Compound, Symmetry, System, measured, Method, Result
tetragonal NiAgZn6, P4/mmm, -, -, r2SCAN, colour CIELAB (L*) 85; colour CIELAB (a*) -1; colour CIELAB (b*) 2; colour CIELAB (C*) 2
trigonal AgCo4Ni3, P3m1, -1.5% (0001) biaxial strain, -, BEEF-vdW, net moment 1.06 μB/atom
monoclinic uranyl selenite (UO2(SeO3)), P2_1/m, -, -, r2SCAN+rVV10, shear modulus 24.1 GPa; Young's modulus 58.6 GPa; Poisson ratio 0.22; density 6.36 g/cm³; hydrostatic bulk modulus 25.9 GPa; universal anisotropy index 7.0
tetragonal silica (SiO2), I-4, -, "SiO2 (c II, P3121): formation enthalpy -910.7 kJ/mol (298.15 K, crystalline form stable below 848 K)", r2SCAN, energy of formation -3.01 eV/atom
monoclinic Ta2NbNi3Al6, Cm, "V_{Al}^0 (site 1 of 6), 36-atom host supercell, chemical potentials taken from the elemental phases", -, PET-MAD-S 1.6 (machine-learned potential), defect formation energy 2.19 eV
MgTi2O5(001)/YOF(0001) junction, -, -, -, r2SCAN+rVV10 with HSE06 band edges, valence offset (film less substrate) 0.86 eV; conduction offset (film less substrate) -1.35 eV
monoclinic Al7BN8, Cm, "Eu_{Al}, Wyckoff position 4b at (0.34, 0.24, 0.17), most favourable chemical potential limit for the defect", -, r2SCAN with HSE06 band edges, formation energy with Fermi level at valence band top (charge +3) 0.74 eV; formation energy with Fermi level at valence band top (charge +2) 0.74 eV; formation energy with Fermi level at valence band top (charge +1) 1.17 eV; formation energy with Fermi level at valence band top (charge 0) 2.63 eV; formation energy with Fermi level at valence band top (charge -1) 5.43 eV; formation energy with Fermi level at valence band top (charge -2) 11.14 eV
monoclinic Ti2CdAu, P2_1/m, 2:2 superlattice, -, MACE-MPA-0 (machine-learned potential), energy of formation -0.21 eV/atom
C11H8Cl2N2OS, P-1, -, -, r2SCAN+rVV10, bulk over shear modulus 2.03; longitudinal sound speed 3.43 km/s; transverse sound speed 1.87 km/s; mean sound speed 2.08 km/s; Debye temperature 275 K; minimum lattice thermal conductivity 0.78 W/(m K)
tetragonal NH4CsCl2, I4_1/amd, -, -, r2SCAN, distance to the next valence band 0.00 eV
orthorhombic TiNb6Mo, Cmmm, -, -, r2SCAN, net moment 0.00 μB/atom
Rb2WO4, C2/m, "(001) surface, ending in 2 O over W", -, r2SCAN, outer atoms move out from slab middle (O) -0.10 Å